DFT results

formula & symmetry & theory & result \\
\hline
LaCdGe & #186 & DFT (PBEsol) & unit cell volume 148.0 Å³; number of atoms in the cell 6; volume per atom 24.67 Å³ \\
Mo$_{2}$IrCu$_{2}$Pt$_{3}$ & #25 & PET-OMat-S (machine-learned potential) & unit cell volume 116.8 Å³; number of atoms in the cell 8 \\
tetragonal spinel lithium zinc niobate & - & HSE06 hybrid DFT & unit cell volume (Z = 4) 309.7 Å³ \\
Mo$_{3}$Rh & #223 & r2SCAN meta-GGA & unit cell volume (Z = 2) 121.6 Å³ \\
indium & #223 & DFT (PBEsol) & unit cell volume 209.7 Å³; number of atoms in the cell 8; volume per atom 26.21 Å³ \\
Sn$_{6}$Ge$_{2}$TeSe$_{7}$ & #139 & SG4 & unit cell volume 809.0 Å³; number of formula units Z 2 \\
MgCr$_{2}$Nb$_{2}$S$_{8}$ & #44 & r2SCAN meta-GGA & unit cell volume (Z = 2) 511.4 Å³ \\
NiAs-type magnesium oxide & - & DFT-LDA & unit cell volume (Z = 2) 36.62 Å³; volume per atom 9.156 Å³ \\
CaGdAl$_{3}$O$_{7}$ & #4 & r2SCAN meta-GGA & unit cell volume (Z = 2) 301.4 Å³; volume per atom 12.56 Å³ \\
Sr$_{2}$BiRuO$_{6}$ & #14 & r2SCAN meta-GGA & unit cell volume (Z = 2) 285.0 Å³ \\
Y$_{6}$Ga$_{2}$Se$_{9}$S$_{3}$ & #1 & r2SCAN meta-GGA & unit cell volume (20 atoms) 506.5 Å³ \\
Fe$_{5}$Co$_{4}$Ni & #123 & MACE-MPA-0 (machine-learned potential) & unit cell volume 116.9 Å³; number of atoms in the cell 10; volume per atom 11.69 Å³ \\